DFT results

## CaO2 (space group Immm)
LDA results
conventional cell volume (Z = 2): 72.21 Å³

## InPdLa (space group P-62m)
MACE-MPA-0 (machine-learned potential) results
unit-cell volume: 221.5 Å³
number of atoms in the cell: 9
volume per atom: 24.61 Å³